Within DFT (PBEsol), NbRu2Ni (P4/mmm) is found to have a cell volume V of 53.85 Å³, a number of formula units Z of 1 and a volume per atom of 13.46 Å³.

Within DFT-LDA, HfFe5 (F-43m) is found to have a cell volume V of 287.4 Å³, a number of formula units Z of 4 and a volume per atom of 11.98 Å³.

KTaO3 (Pm-3m) was studied in PET-OMAD-S+D3(BJ) (machine-learned potential), where its cell volume V equals 62.31 Å³ and its number of atoms in the cell equals 5.

Within BEEF-vdW, V2Ru5Ir (Amm2) is found to have a cell volume V of 221.9 Å³ and a number of atoms in the cell of 16.

Li3In2GaTe6 (I-42d) was studied in r2SCAN meta-GGA, where its cell volume V equals 1549 Å³ and its number of formula units Z equals 4.

Within AM05, HfTi2C (Cmmm) is found to have a cell volume V of 121.7 Å³, a number of formula units Z of 2 and a volume per atom of 15.21 Å³.

Hf2PdH2 (I4/mmm) was studied in HSE06 hybrid DFT, where its cell volume V (Z = 2) equals 125.9 Å³.

Within r2SCAN meta-GGA, GdAu (Immm) is found to have a cell volume V (Z = 6) of 292.8 Å³ and a volume per atom of 24.40 Å³.

μ-Mo6Co7 was studied in r2SCAN meta-GGA, where its cell volume V (hexagonal axes, Z = 3) equals 500.6 Å³.

Within PET-OMAD-S (machine-learned potential), Sn5C4Ge (P3m1) (remark: doubtful: it relaxed to a cell whose proportions differ from the given one's by over 8%) is found to have a cell volume V of 178.9 Å³ and a number of atoms in the cell of 10.

Within MACE-MPA-0 (machine-learned potential), NbTi2Si6 (C222) is found to have a cell volume V (Z = 2) of 256.8 Å³.

Within DFT (PBEsol), Ir2PdGe3 (P4/mmm) is found to have a cell volume V (Z = 1) of 87.79 Å³ and a volume per atom of 14.63 Å³.

Within DFT (PBEsol), AsO2 (I4_1/amd) is found to have a cell volume V of 148.0 Å³ and a number of formula units Z of 4.

Within MEAM (force field), Pt7Ni5 (Pmm2) is found to have a cell volume V (Z = 1) of 161.4 Å³.

Within PET-OMAD-S (machine-learned potential), Tl2SnCd2Te4 (C2/m) is found to have a cell volume V of 569.8 Å³ and a number of atoms in the cell of 18.

Y4PoTe5 (F222) was studied in r²SCAN+rVV10, where its cell volume V (80 atoms) equals 2798 Å³.

Ni5Al2 (R-3m) was studied in r2SCAN meta-GGA, where its cell volume V (hexagonal axes, 21 atoms) equals 234.2 Å³.

Within r2SCAN meta-GGA, K2GaScO4 (P2/m) is found to have a cell volume V (8 atoms) of 103.0 Å³ and a volume per atom of 12.88 Å³.

Lu2TiO5 (Cmcm) was studied in r2SCAN meta-GGA, where its cell volume V (32 atoms) equals 447.0 Å³.

IrIn4 (Im-3m) was studied in HSE06 hybrid DFT, where its cell volume V (10 atoms) equals 242.3 Å³ and its volume per atom equals 24.23 Å³.

cubic CaSiO3 perovskite was studied in AFQMC, where its cell volume V (5 atoms) equals 45.70 Å³ and its volume per atom equals 9.140 Å³.

Within MACE-MPA-0 (machine-learned potential), Ir3B2 (Imma) is found to have a cell volume V (20 atoms) of 236.5 Å³.

Within HISS, ZrTaFe2 (P4/mmm) (remark: doubtful) is found to have a cell volume V (4 atoms) of 68.42 Å³.

Ca11Sb10 (I4/mmm) was studied in r²SCAN+rVV10, where its cell volume V (Z = 4) equals 2465 Å³.